Computed values

formula; space group; system; measured; functional; remark; result
Zr3CN2; Immm; -; -; PET-OMat-S (machine-learned potential); -; lowest zone-center optical phonon frequency (negative if imaginary) 174.5 cm⁻¹
AuRhO2; P63/mmc; -; -; HSE12s; -; lowest zone-center optical phonon frequency (negative if imaginary) 49.79 cm⁻¹
Mg2STe; I-42d; at 3 GPa; -; DFT-PBEsol; -; "lowest zone-center optical phonon frequency (negative if imaginary) 53.65 cm⁻¹; Tr(κL)/3 at 300 K 4.030 W/(m K); phonon thermal conductivity κph in the plane normal to c at 300 K 4.117 W/(m K); κph ∥ c at 300 K 3.855 W/(m K); average κL at 300 K (isotopically pure) 4.118 W/(m K)"
LiIrSe2; P-3m1; -; -; DFT-r2SCAN; -; "lowest zone-center optical phonon frequency (negative if imaginary) 176.6 cm⁻¹; mean electronic dielectric constant ε∞ 12.49; n_avg (long-wavelength limit, mean over directions) 3.534"
Sn3GeO8; Pmmm; -; -; DFT-r2SCAN; -; "lowest zone-center optical phonon frequency (negative if imaginary) 89.92 cm⁻¹; Tr(κL)/3 at 300 K 20.82 W/(m K); average κL at 300 K (isotopically pure) 21.49 W/(m K)"
SnGe2Si5; Pmm2; -3.6% biaxial strain in the (100) plane, other dimensions held; -; DFT-PBEsol; -; lowest zone-center optical phonon frequency (negative if imaginary) 56.46 cm⁻¹
TiAgPtAl; I-4m2; -; -; DFT-HSE06; -; lowest zone-center optical phonon frequency (negative if imaginary) 90.40 cm⁻¹
Ti5Mo3; P4/mmm; -; -; PET-MAD-S 1.6 (machine-learned potential); -; lowest zone-center optical phonon frequency (negative if imaginary) 48.30 cm⁻¹
Li3TaTe4; P-43m; -; -; DFT-PBEsol; -; "lowest zone-center optical phonon frequency (negative if imaginary) 26.71 cm⁻¹; mean electronic dielectric constant ε∞ 4.454; n_avg (long-wavelength limit, mean over directions) 2.110; signed birefringence (nε − nω) 0.000"
Mg3BeS4; R-3m; -; -; DFT-PBEsol; -; "lowest zone-center optical phonon frequency (negative if imaginary) -158.1 cm⁻¹; mean electronic dielectric constant ε∞ 6.227; n_avg (long-wavelength limit, mean over directions) 2.495; signed birefringence (nε − nω) -0.026"
GeSn4C; Cm; at 1.5 GPa; -; DFT-HSE06; -; lowest zone-center optical phonon frequency (negative if imaginary) 34.76 cm⁻¹
KZnSO4F; C2/c; -; -; DFT-PBEsol; -; "lowest zone-center optical phonon frequency (negative if imaginary) -47.69 cm⁻¹; mean electronic dielectric constant ε∞ 2.679; n_avg (long-wavelength limit, mean over directions) 1.637"
CaSn2Sb; P4/mmm; -4.5% biaxial strain in the (001) plane, other dimensions held; -; DFT-HSE06; -; lowest zone-center optical phonon frequency (negative if imaginary) 64.26 cm⁻¹
V2Co3; Immm; at 12 GPa; -; DFT-r2SCAN; -; lowest zone-center optical phonon frequency (negative if imaginary) 135.6 cm⁻¹
AgGa2SbTe2; I-4m2; -; -; DFT-r2SCAN; -; lowest zone-center optical phonon frequency (negative if imaginary) 33.00 cm⁻¹
CaMgPH; R-3m; +1% biaxial strain in the (11-20) plane; -; DFT-HSE06; -; lowest zone-center optical phonon frequency (negative if imaginary) 119.5 cm⁻¹
2H-SiC; P63mc; +1.6% uniaxial strain along [1-100]; "SiC (4H, P63mc): thermal conductivity 4.9 W/(cm K), or 490 W/(m K) (very high purity, lightly n-type); unstrained SiC (6H, P63mc): thermal conductivity 490 W/(m K) (single crystal, in the basal plane, 300 K, high purity)"; DFT-r2SCAN; -; "lowest zone-center optical phonon frequency (negative if imaginary) 270.1 cm⁻¹; Tr(κL)/3 at 300 K 417.9 W/(m K); phonon thermal conductivity κph in the plane normal to c at 300 K 439.0 W/(m K); average κL at 300 K (isotopically pure) 468.5 W/(m K)"
V2WMn2; R-3m; -; -; PET-OMat-S (machine-learned potential); -; lowest zone-center optical phonon frequency (negative if imaginary) 201.7 cm⁻¹
Fe2CrCSn; P4/mmm; -1.5% uniaxial strain along [001]; -; DFT-PBEsol; -; lowest zone-center optical phonon frequency (negative if imaginary) 112.9 cm⁻¹
CuBiTiS4; Imma; -; -; DFT-PBEsol; -; lowest zone-center optical phonon frequency (negative if imaginary) 37.20 cm⁻¹
Sc4AsSe3; Cmmm; +3% biaxial strain in the (001) plane; -; PET-OMat-S (machine-learned potential); -; lowest zone-center optical phonon frequency (negative if imaginary) 67.50 cm⁻¹
wurtzite CdSe; -; -1% biaxial strain in the (10-10) plane; -; DFT-HSE06; -; lowest zone-center optical phonon frequency (negative if imaginary) 35.43 cm⁻¹
C3H6S; P21/c; -; -; rVV10; -; lowest zone-center optical phonon frequency (negative if imaginary) 48.87 cm⁻¹
ZrTi3S8; R-3m; -; -; optB88-vdW; -; lowest zone-center optical phonon frequency (negative if imaginary) -91.89 cm⁻¹
La2FeAlO6; I4/m; +3% biaxial strain in the (001) plane; -; HISS; not the ground state; lowest zone-center optical phonon frequency (negative if imaginary) -110.8 cm⁻¹
CrAs2; P63/mmc; -; -; HSE12s; -; lowest zone-center optical phonon frequency (negative if imaginary) 68.69 cm⁻¹
Ti4PdAu; Cmmm; -; -; HISS; -; lowest zone-center optical phonon frequency (negative if imaginary) -52.50 cm⁻¹
MnNi3Al2; P-3m1; -; -; SevenNet-l3i5 (machine-learned potential); -; lowest zone-center optical phonon frequency (negative if imaginary) 75.81 cm⁻¹
Sr2ZnO2Br2; C2/m; -0.5% biaxial strain in the (100) plane; -; DFT-PBEsol; -; "lowest zone-center optical phonon frequency (negative if imaginary) 61.63 cm⁻¹; mean electronic dielectric constant ε∞ 3.900; n_avg (long-wavelength limit, mean over directions) 1.975"
Li6AsSb; P-6m2; -; -; DFT-PBEsol; -; "lowest zone-center optical phonon frequency (negative if imaginary) 66.97 cm⁻¹; mean electronic dielectric constant ε∞ 8.020; n_avg (long-wavelength limit, mean over directions) 2.832"
YGaCO; R-3m; -4.5% uniaxial strain along [1-100]; -; DFT-r2SCAN; -; "lowest zone-center optical phonon frequency (negative if imaginary) 90.10 cm⁻¹; mean electronic dielectric constant ε∞ 7.481; n_avg (long-wavelength limit, mean over directions) 2.735"
Li4Ta3NbO12; Im-3m; -; -; DFT-r2SCAN; -; "lowest zone-center optical phonon frequency (negative if imaginary) -230.6 cm⁻¹; mean electronic dielectric constant ε∞ 4.867; n_avg (long-wavelength limit, mean over directions) 2.206; signed birefringence (nε − nω) 0.000"